DFT results

r2SCAN gives Sr₃Fe₂O₅ (Immm) a density of 5.22 g/cm³, an energy above competing phases of 50 meV/atom and a cohesive energy of 5.29 eV/atom.
PBEsol gives ZnCdSeTe (P3m1) a density of 5.682 g/cm³, a mean distance to the nearest neighbour of 2.540 Å, a lattice constant a of 4.292 Å, a lattice constant c of 7.041 Å and a mean distance from the Zn site to its 4 nearest neighbours of 2.584 Å.
r2SCAN predicts that Sc₄TaN₅ (Immm) has a density of 6.47 g/cm³, an energy above competing phases of 37 meV/atom, a cohesive energy of 6.83 eV/atom and a states at Fermi level of 0.17 per eV per atom.
r2SCAN gives Ho₃Hf₅Os₈ (Pm3̄m) a density of 17.03 g/cm³, an energy above competing phases of 88 meV/atom and a states at Fermi level of 0.31 per eV per atom.
r2SCAN gives Pd₂PtAl₃ (P4/mmm) a density of 9.476 g/cm³, a mean distance to the nearest neighbour of 2.645 Å, a lattice constant a of 3.067 Å, a lattice constant c of 9.108 Å and a mean distance from the Pt site to its 8 nearest neighbours of 2.648 Å.
r²SCAN+U gives CaFeO(AsO₄) (C2/c) a density of 4.28 g/cm³ and an energy above competing phases of 12 meV/atom.
r²SCAN+rVV10 predicts that PdSbAs (P2₁3) has a density of 8.23 g/cm³, a cohesive energy of 3.78 eV/atom and a states at Fermi level of 0.24 per eV per atom.
r2SCAN gives Fe2Ni3Al (Cmcm) a density of 7.65 g/cm³, an energy above competing phases of 42 meV/atom, a cohesive energy of 4.74 eV/atom and a states at Fermi level of 0.53 per eV per atom.